Simulation summary

Co<sub>12</sub>N<sub>3</sub>Pd<sub>4</sub> (space group I4/mmm, no. 139) by r2SCAN => magnetic moment 22.89 μB/formula unit
AlFeU (space group P-62m, no. 189) by LDA => magnetic moment per formula unit 0.00 μB